Crystal	Symmetry	Method	Result
SbTeS	C2/m	r2SCAN+rVV10	unit cell volume (12 atoms) 343.9 Å³
MgGa2Te4	I-4	HSE	unit cell volume (14 atoms) 457.9 Å³; volume per atom 32.71 Å³